DFT results

Ta2ZrWGe2 in I4mm was studied in PBEsol, where its heat of formation equals -0.26 eV atom⁻¹. Cu2AuMg in I4/mmm was studied in MACE-MPA-0 (machine-learned potential), where its stiffness matrix element C44 equals 60.84 GPa, its ν_VRH equals 0.327, its isotropic aggregate VP equals 4.008 km/s, its polycrystalline transverse sound velocity equals 2.034 km/s and its elastic Debye temperature θD equals 276.1 K. Within r2SCAN+rVV10 shifted to the HSE06 gap, C16H12N2S in P-1 is found to have a 589 nm refractive index for polarization 49° off the c-axis of 1.68, a real part of the refractive index at 589 nm with the electric field 32° off the a axis of 1.91 and a 589 nm refractive index for polarization 44° off the c-axis of 2.07. Y substituting for La in LaCuO3 in R-3c (1 in 8) was studied in optB88-vdW, where its N(E) within ~0.4 eV of EF equals 0.251 states/eV per atom. Within r2SCAN, the (011) face of Nb2HfC2 in Immm (top layer Nb, then C) is found to have a surface relaxation Δz of the outer Nb atoms (relative to the slab center, outward positive) of -0.13 angstrom. Within HSE06, Zn_In–Be_In in zinc-blende indium phosphide in F-43m (remark: the host may rearrange around Be_In–Zn_In(0); shallow levels aren't counted) is found to have a most positive stable net charge of 0 e. Within r2SCAN, SnLa12Si6 in Im-3 is found to have an interstitial electron count per f.u. of 0.66. Within MACE-MPA-0 (machine-learned potential), PtTa in Pmma (-2% [001] uniaxial strain) is found to have a lowest optical phonon frequency at Γ (imaginary shown as negative) of 40.44 cm^-1. Mn3K4F12 in I4_1/amd was studied in r2SCAN+U, where its pressure derivative of the band gap equals -33.3 meV/GPa, its calculated hydrostatic deformation potential of the gap (dE_g/dlnV) equals 1.39 eV, its calculated V(∂Eg^dir/∂V) equals 1.29 eV, its d ln μ/d ln V of the magnetic moment μ equals 0.06 and its bulk modulus B equals 41.8 GPa. Within r2SCAN+rVV10 with HSE06 band edges, the S_O defect in C17H17O5P in P2_1 (Wyckoff 2a, (x, y, z) = (-0.01, 0.3, 0.86), μi fixed by the compound's decomposition products) is found to have a midgap formation energy of 0.01 eV. Within HSE06+D3, COS in R3m is found to have an a-axis length of 6.357 angstrom, a unit-cell parameter c of 5.886 angstrom, a crystal density of 1.453 g/cm³, an average nearest-neighbor distance of 1.290 angstrom, a minimum first-shell coordination distance d_min of C of 1.162 angstrom and a distance from C to its farthest first-shell neighbor of 1.162 angstrom. Measurements on COS (R3m) find a = 6.21, c = 5.87 Å (F0_2, below 135 K). The v_O[0] defect in V4SrO9 in P4/n (8g site at (0.01, 0.67, 0.42), under O-rich conditions) was studied in r2SCAN+U, where its formation energy E_f equals 4.29 eV.